Calculated properties

Task: estimate the r²SCAN result for Ga$_2$AlP$_3$ [Cmc2$_1$].
Answer: volume of the conventional unit cell (24 atoms) 488.8 Å³

Task: estimate the r²SCAN result for ZrTiNb$_2$ [Fm$\bar{3}$m].
Answer: volume of the conventional unit cell (16 atoms) 301.9 Å³ and volume per atom 18.87 Å³

Q: What does GGA-PBEsol give for SiSn [Pmma]?
A: The volume of the conventional unit cell is 106.4 Å³, the number of formula units Z is 2 and the volume per atom is 26.60 Å³.

Q: What does SevenNet-l3i5 (machine-learned potential) give for Y$_2$PdZn [P4/mmm]?
A: The volume of the conventional unit cell is 89.84 Å³ and the number of formula units Z is 1.

Task: estimate the MACE-MPA-0 (machine-learned potential) result for eta-AuSn$_4$ [Ccce].
Answer: volume of the conventional unit cell (Z = 4) 524.1 Å³ and volume per atom 26.20 Å³

Q: What does PET-OMat-S (machine-learned potential) give for Ti$_2$ZnAl [P4/mmm]?
A: The volume of the conventional unit cell is 63.39 Å³, the number of formula units Z is 1 and the volume per atom is 15.85 Å³.

Task: estimate the BEEF-vdW result for SrLaInSn [F$\bar{4}$3m].
Answer: volume of the conventional unit cell 521.6 Å³ and number of atoms in the cell 16

Q: What does PET-OMat-S+D3(BJ) (machine-learned potential) give for In$_2$SeS [P6$_3$mc]?
A: The volume of the conventional unit cell is 444.8 Å³ and the number of formula units Z is 4.

Q: What does PET-MAD-S 1.6 (machine-learned potential) give for β-RbCuC$_2$?
A: The volume of the conventional unit cell (4 atoms) is 99.40 Å³ and the volume per atom is 24.85 Å³.

Task: estimate the r2SCAN+rVV10 result for NiFeAl$_2$S$_5$ [R3m].
Answer: volume of the conventional unit cell (hexagonal axes, Z = 3) 497.3 Å³ and volume per atom 18.42 Å³

Q: What does r²SCAN give for K2AgCuF6 [P4/mbm]?
A: The volume of the conventional unit cell is 298.0 Å³ and the number of atoms in the cell is 20.

Q: What does GGA-PBEsol give for L12 Fe$_3$Pt [Pm$\bar{3}$m]?
A: The volume of the conventional unit cell (4 atoms) is 49.52 Å³.

Q: What does PET-OMAD-S+D3(BJ) (machine-learned potential) give for Sb$_2$Se$_3$ [Pnma]?
A: The volume of the conventional unit cell (20 atoms) is 491.5 Å³.

Q: What does PET-OMat-S (machine-learned potential) give for Hf2Ti6SiGe3 [C2]?
A: The volume of the conventional unit cell is 408.8 Å³ and the number of atoms in the cell is 24.

Q: What does GGA-PBEsol give for chalcopyrite CuInSe$_2$?
A: The volume of the conventional unit cell is 385.6 Å³, the number of atoms in the cell is 16 and the volume per atom is 24.10 Å³.

Task: estimate the r2SCAN-L result for Mg$_6$Ga$_2$N [Fm$\bar{3}$m].
Answer: volume of the conventional unit cell (Z = 4) 618.0 Å³

Q: What does vdW-DF-cx give for rutile CrO2 [P42/mnm]?
A: The volume of the conventional unit cell (Z = 2) is 56.16 Å³.

Q: What does GGA-PBEsol give for SrCaHfZrO$_6$ [F$\bar{4}$3m]?
A: The volume of the conventional unit cell is 552.3 Å³, the number of formula units Z is 4 and the volume per atom is 13.81 Å³.

Q: What does r²SCAN give for Sr$_2$HfZrO$_6$ [C2/m]?
A: The volume of the conventional unit cell (20 atoms) is 276.0 Å³ and the volume per atom is 13.80 Å³.

Q: What does r2SCAN+rVV10 give for SrNiRuGe2 [I-4m2]?
A: The volume of the conventional unit cell (Z = 2) is 182.7 Å³ and the volume per atom is 18.27 Å³.

Q: What does r²SCAN give for Ge3MoN3 [C2/c]?
A: The volume of the conventional unit cell (112 atoms) is 1512 Å³ and the volume per atom is 13.50 Å³.

Task: estimate the r²SCAN result for Ti$_3$In [P4/mmm].
Answer: volume of the conventional unit cell 72.55 Å³ and number of formula units Z 1

Task: estimate the MS-PBEl result for InGdPtGe2 [I-4m2].
Answer: volume of the conventional unit cell 199.9 Å³, number of formula units Z 2 and volume per atom 19.99 Å³

Task: estimate the rVV10 result for Sn$_3$TeS$_3$Se$_2$ [P3m1].
Answer: volume of the conventional unit cell (Z = 1) 236.4 Å³